Simulation summary

SCAN predicts that SbVO<sub>4</sub> [I4<sub>1</sub>/a] has a unit cell volume (24 atoms) of 285.3 Å³. r2SCAN meta-GGA gives Al<sub>9</sub>Nb<sub>2</sub>Ti [Fmmm] a unit cell volume (48 atoms) of 755.4 Å³. r2SCAN meta-GGA predicts that YZr2Cu9 [R-3m] has a unit cell volume (hexagonal axes) of 530.6 Å³ and a number of atoms in the cell of 36. r2SCAN meta-GGA gives Ra2AcTaO6 [I4/m] a unit cell volume (20 atoms) of 347.0 Å³. r2SCAN meta-GGA predicts that Ti<sub>5</sub>GeC<sub>2</sub>N<sub>2</sub> [P6<sub>3</sub>/mmc] has a unit cell volume of 221.6 Å³ and a number of formula units Z of 2. PET-OMAD-S (machine-learned potential) gives Li2SiS3 [Cmc21] a unit cell volume (Z = 4) of 461.1 Å³. r2SCAN meta-GGA gives Zn<sub>3</sub>HgSe<sub>4</sub> [P-43m] a unit cell volume of 194.3 Å³, a number of atoms in the cell of 8 and a volume per atom of 24.29 Å³. WC gives LiZnN [F-43m] a unit cell volume (Z = 4) of 115.8 Å³.